{"formula": "monoclinic HfPd5", "sg": "C2/m, no. 12", "xc": "r2SCAN", "E_hull [meV atom⁻¹]": 21, "cohesive energy E_c [eV per atom]": 5.10, "DOS at E_F [per eV per atom]": 0.35, "bare Sommerfeld coefficient [mJ/(mol K²)]": 4.98, "D_calc [g/cm3]": 12.64, "formation energy per atom including spin-orbit coupling [eV per atom]": -0.618}
{"formula": "Hf3Te4", "sg": "P63/m", "xc": "r2SCAN+rVV10", "E_hull [meV atom⁻¹]": 15, "cohesive energy E_c [eV per atom]": 5.17, "DOS at E_F [per eV per atom]": 0.33, "bare Sommerfeld coefficient [mJ/(mol K²)]": 5.53, "D_calc [g/cm3]": 8.63, "formation energy per atom including spin-orbit coupling [eV per atom]": -0.867}